compound & symmetry & case & theory & remark & result \\
\hline
Ti2Ge & P-62m & - & DFT (PBEsol) & - & bulk modulus 143 GPa \\
orthorhombic GdNiGe3 & Cmmm, No. 65 & - & r2SCAN meta-GGA & - & Ni NQCC (absolute value) 14.4 MHz; position of the highest-frequency peak in the nickel NQR spectrum 7.22 MHz \\
triclinic Na2HgSnSeS3 & P1, No. 1 & - & r2SCAN meta-GGA & - & ⟨ε_∞⟩ 4.790; mean long-wavelength refractive index 2.189 \\
LuCu6Ta7O22 & C2 & - & r2SCAN+U & - & modulus of rigidity 60 GPa; Young modulus 161 GPa \\
tetragonal HfAu2 & I4/mmm, No. 139 & - & r2SCAN0 & - & cell volume per atom 18.2 Å3/atom \\
trigonal Sn2PtSSe5 & P3m1, No. 156 & - & HSE06 hybrid DFT & - & calculated energy gap 0.71 eV \\
tetragonal LaMgPdGe2 & I-4m2, No. 119 & - & r2SCAN meta-GGA & - & spectral width of the indefinite-permittivity range 0.00 eV; avg. Im ε_inter for λ from 800 to 2500 nm 23 \\
I41/amd Mo2N(001) on Pnma BaCl2(100) & - & - & r2SCAN+rVV10 with HSE06 band edges & this method failed a lab check: a barrier's change between two metals on one substrate & n-SBH 1.58 eV; p-SBH 4.67 eV \\
triclinic Li3Ag3P2S8 & P1, No. 1 & - & r2SCAN meta-GGA & - & P–S nearest-neighbor distance 2.05 Å; Li–S nearest-neighbor distance 2.40 Å; Ag–S nearest-neighbor distance 2.50 Å \\
orthorhombic BiZnInS4 & Imma, No. 74 & free carriers (electrons) & HSE06+SOC & - & Seebeck coefficient at 900 K and a carrier concentration of 1e+18 cm⁻³ -474 μV K⁻¹; Seebeck coefficient at 900 K and a carrier concentration of 1e+19 cm⁻³ -283 μV K⁻¹; Seebeck coefficient at 900 K and a carrier concentration of 1e+20 cm⁻³ -131 μV K⁻¹ \\
tetragonal Nb2PtAu & I4/mmm, No. 139 & - & r2SCAN meta-GGA & - & Nb 4d PDOS at E_F (states/eV/Nb atom) 0.79; Pt 5d PDOS at E_F (states/eV/Pt atom) 0.39; Au 5d PDOS at E_F (states/eV/Au atom) 0.18 \\
rhombohedral Bi2Sb2Te3Se3 & R3m, No. 160 & - & r2SCAN+rVV10 & - & enthalpy of formation -0.29 eV per atom \\
cubic ZnIn2 & Fm-3m, No. 225 & - & r2SCAN meta-GGA & - & perceptual lightness L* 94; CIELAB red-green coordinate a* -2; yellowness (b*) 6; colour coordinate C* (CIELAB) 7 \\
monoclinic Na2UNp2Se6 & C2/m, No. 12 & - & HSE06 hybrid DFT & - & calculated energy gap 1.34 eV \\
orthorhombic InGa2SbAs4 & Pmm2, No. 25 & - & DFT (PBEsol) & without LO-TO splitting & highest-frequency Γ mode without LO–TO splitting 241 cm-1 \\
rhombohedral SrTi(BO3)2 & R-3, No. 148 & - & HSE06, on the structure from r2SCAN & - & HSE06 electronic dielectric constant 3.47 \\
alpha-strontium aluminate & - & Sr interstitial, at the chemical potential limit most favorable to the defect & r2SCAN with HSE06 band edges & further charges may be stable & defect formation energy ΔH_D,q (q = +2, E_F = E_V) -6.97 eV \\
orthorhombic CaSc2Pd4Ge4 & Immm, No. 71 & - & r2SCAN meta-GGA & metallic, and in good metals electrons carry most of the heat & K/G 1.91; compressional wave velocity 5.34 km s⁻¹; v_t 2.97 km s⁻¹; average elastic wave velocity v_m 3.30 km s⁻¹; Debye temperature (Θ_D) 378 K; amorphous limit of the lattice thermal conductivity 0.93 W/mK \\
rhombohedral CrP2Se6 & R3, No. 146 & +1.5% biaxial strain parallel to (0001) & HSE06 hybrid DFT & - & maximum site-projected spin moment 3.084 Bohr magnetons \\
V3Cr2Ga3 & Imm2 & - & r2SCAN+SOC & - & magnetic hardness parameter 1.91; theoretical maximum energy product 12 kJ/m³; spin contribution to the magnetization 0.24 T \\
tetragonal LaPd2Al4Si & P4/nmm, No. 129 & - & r2SCAN meta-GGA & - & maximum ρλ over the transport axes 34.4 ×10⁻¹⁶ Ω m² \\
tetragonal TiPd2 & I4/mmm, No. 139 & uniaxial strain ε = +3% along [100] & r2SCAN meta-GGA & - & min. optical phonon freq. at Γ (imag. as negative) 133.4 cm-1 \\
monoclinic Sn3Se4S & C2/m, No. 12 & - & r2SCAN+rVV10 & - & cell volume per atom 31.6 Å3/atom \\
Cu2MgSiSe4(110) [Pmn2_1]/InPO4(010) [Cmcm] junction & - & - & r2SCAN+rVV10 & - & work of separation per unit area 0.61 J/m^2; shortest nearest-neighbour distance across the interface 1.94 Å; interface dipole potential -1.39 eV \\